Simulation summary

rubidium hydride (Pm-3m)
functional: DFT-r2SCAN
unit cell volume (2 atoms): 45.50 Å³

Hf2 O6 Pb1 Sr1 (Fm-3m)
functional: DFT-PBEsol
unit cell volume (40 atoms): 554.5 Å³